{"compound": "film of a-Sc₀.₆Hf₀.₄O₁.₄₆N₀.₁₆ on 4H-SiC", "method": "dielectric-dependent PBE0", "remark": "a learned potential made the glass", "calculated insulator band gap [eV]": 5.12}
{"compound": "film of a-Ga₀.₇Sc₀.₃O₁.₂₉N₀.₁₄ on silicon", "method": "dielectric-dependent PBE0", "remark": "a learned potential made the glass; this method failed its lab check", "calculated insulator band gap [eV]": 4.723}
{"compound": "amorphous Ta0.9Si0.1O2.45 on Ge", "method": "dielectric-dependent PBE0", "remark": "a learned potential made the glass; this method failed its lab check", "calculated insulator band gap [eV]": 5.789}
{"compound": "film of a-Ge₀.₆Al₀.₄O₁.₃₁N₀.₃₃ on 4H-SiC", "method": "dielectric-dependent PBE0", "remark": "a learned potential made the glass", "calculated insulator band gap [eV]": 5.514}
{"compound": "film of a-Zn₀.₉Sr₀.₁O on gallium nitride", "method": "dielectric-dependent PBE0", "remark": "a learned potential made the glass", "calculated insulator band gap [eV]": 3.218}
{"compound": "amorphous Be0.5Si0.5O1.29N0.14 on Si", "method": "dielectric-dependent PBE0", "remark": "a learned potential made the glass; this method failed its lab check", "calculated insulator band gap [eV]": 8.281}
{"compound": "film of a-SiZrO₄ on indium phosphide", "method": "dielectric-dependent PBE0", "remark": "a learned potential made the glass; this method failed its lab check", "calculated insulator band gap [eV]": 7.308}
{"compound": "film of a-Si₀.₈Be₀.₂O₁.₈ on gallium arsenide", "method": "dielectric-dependent PBE0", "remark": "a learned potential made the glass; this method failed its lab check", "calculated insulator band gap [eV]": 9.293}
{"compound": "film of a-Hf₂La₂O₇ on silicon", "method": "dielectric-dependent PBE0", "remark": "a learned potential made the glass; this method failed its lab check", "calculated insulator band gap [eV]": 5.767}
{"compound": "film of a-Al₀.₇Sc₀.₃O₁.₂₉N₀.₁₄ on Ga₂AsP", "method": "dielectric-dependent PBE0", "remark": "a learned potential made the glass; this method failed its lab check", "calculated insulator band gap [eV]": 5.969}
{"compound": "film of a-Ti₀.₈Zr₀.₂O₁.₂₂N₀.₅₂ on 4H-SiC", "method": "dielectric-dependent PBE0", "remark": "a learned potential made the glass", "calculated insulator band gap [eV]": 3.262}
{"compound": "film of a-Be₂P₂O₇ on 4H-SiC", "method": "dielectric-dependent PBE0", "remark": "a learned potential made the glass", "calculated insulator band gap [eV]": 9.626}